DFT (r2SCAN) run on NaRhSi2O6 (C2/c) finished: hole mass (at 9° from the normal to the bc plane) = 6.3 m_e, hole mass (along b) = 7.7 m_e, hole mass (at 9° from c) = 7.9 m_e
DFT (r2SCAN) run on orthorhombic AuRhLa₃ (Cmcm, orthorhombic) finished: permittivity at 633 nm (ε1) = -7.4, permittivity at 633 nm (ε2) = 13